{"compound": "Ga6Ca5O14", "space_group": "Cmc2_1", "method": "G0W0 with the Bethe-Salpeter equation (from r²SCAN)", "computed optical energy gap from BSE on top of G0W0 [eV]": 5.34, "G0W0-BSE energy of the first direct exciton [eV]": 5.34, "computed Eb of the optical-gap exciton [eV]": 0.48}
{"compound": "Na2Sr7O8", "space_group": "P-3m1", "method": "G0W0 with the Bethe-Salpeter equation (from r²SCAN)", "computed optical energy gap from BSE on top of G0W0 [eV]": 5.09, "G0W0-BSE energy of the first direct exciton [eV]": 5.09, "computed Eb of the optical-gap exciton [eV]": 0.62}